Crystal  Symmetry  Theory  Remark  Result
CuFeO₃  #148  r2SCAN+U+rVV10  -  net magnetic moment 3.0 μB/formula unit
V₂STe₃  #164  DFT-HSE06  another spin order may be lower  magnetic moment 2.11 μB per formula unit
Ge₂TcO₆  #162  DFT-r2SCAN  -  magnetic moment 0.00 μB per formula unit
Mn2Hg2SeTe3  Cm  DFT-HSE06  another spin order may be lower  magnetic moment 10.00 μB/formula unit